DFT results

crystal & space group & theory & absorption cross section per unit volume of a small sphere in water from 400 to 700 nm [μm²/μm³] & absorption cross section per unit volume of a small sphere in water from 700 to 1350 nm [μm²/μm³] \\
\hline
CrAg7 & Fm-3m & r²SCAN & 32 & 2.4 \\